Calculated properties

| Crystal | Space group | Theory | Result |
|---|---|---|---|
| Fe4Sb5Te3 | P1 | r²SCAN | unit cell volume (Z = 1) 255.4 Å³; volume per atom 21.28 Å³ |
| ZrSe5 | Cmcm | SevenNet-l3i5+D3(BJ) (machine-learned potential) | unit cell volume (24 atoms) 615.4 Å³ |
| LiBS2O8 | Pc | r²SCAN | unit cell volume 610.6 Å³; number of formula units Z 4 |
| CuHg2Cd8MoTe8Se4 | Cm | r2SCAN+rVV10 | unit cell volume 1499 Å³; number of formula units Z 2; volume per atom 31.23 Å³ |
| RbK2PrV2O8 | C2/c | r²SCAN | unit cell volume (56 atoms) 985.0 Å³; volume per atom 17.59 Å³ |
| Ir3Ru | Fmmm | PET-OMat-S (machine-learned potential) | unit cell volume 228.8 Å³; number of atoms in the cell 16 |
| Zr5RhCu4 | P4/mmm | r²SCAN | unit cell volume (10 atoms) 174.0 Å³ |
| ZnTa2O6 | R3 | r²SCAN | unit cell volume (hexagonal axes, 27 atoms) 327.2 Å³ |
| CaIn2SnBi2 | Pmc21 | r²SCAN | unit cell volume 369.3 Å³; number of formula units Z 2 |
| RbPbCuBr4 | P2_1/m | r2SCAN+rVV10 | unit cell volume 423.9 Å³; number of formula units Z 2 |
| CsPd5BiS2 | Amm2 | r2SCAN+rVV10 | unit cell volume 382.7 Å³; number of atoms in the cell 18 |
| Zr2MoW3N6 | Cm | r²SCAN | unit cell volume 259.3 Å³; number of formula units Z 2 |